DFT results

With r2SCAN+U, we obtain for Mg5NiO6 (Amm2, No. 38) a cell volume V (24 atoms) of 263.8 Å³. Calculations on Fe3Sb (Pm-3m, No. 221) with r²SCAN yield a cell volume V of 57.16 Å³ and a number of atoms in the cell of 4. With r²SCAN, we obtain for Ga4AlAs5 (Imm2, No. 44) a conventional cell volume of 455.6 Å³, a number of formula units Z of 2 and a volume per atom of 22.78 Å³. Calculations on Ni5OF8 (P-1, No. 2) with r2SCAN+U yield a unit cell volume (Z = 2) of 307.7 Å³. Calculations on Ga5N3S3 (Pmm2, No. 25) with r2SCAN+rVV10 yield a volume of the conventional unit cell of 163.8 Å³ and a number of atoms in the cell of 11. Calculations on Au3Ag (C2/m) with EAM (force field) yield a conventional cell volume of 134.6 Å³ and a number of formula units Z of 2. Calculations on Fr2NaI (P4/mmm, No. 123) with r2SCAN+rVV10 yield a cell volume V of 238.2 Å³, a number of atoms in the cell of 4 and a volume per atom of 59.55 Å³. With LDA, we obtain for IrNi2Si4 (R-3m) a volume of the unit cell (hexagonal axes) of 276.9 Å³ and a number of formula units Z of 3. Calculations on RbLuSnO4 (Pnma) with r²SCAN yield a cell volume (28 atoms) of 401.0 Å³ and a volume per atom of 14.32 Å³. With r²SCAN, we obtain for CaLaRu (P4/mmm) a unit cell volume (Z = 1) of 89.25 Å³. With PBE, we obtain for Al4As3Sb (Pmm2) a unit cell volume (8 atoms) of 200.8 Å³. With MACE-MPA-0+D3(BJ) (machine-learned potential), we obtain for CS2 (carbon disulfide) (R-3c, No. 167) (remark: doubtful: it relaxed to a cell whose proportions differ from the given one's by over 8%) a unit cell volume (hexagonal axes) of 1878 Å³ and a number of formula units Z of 24.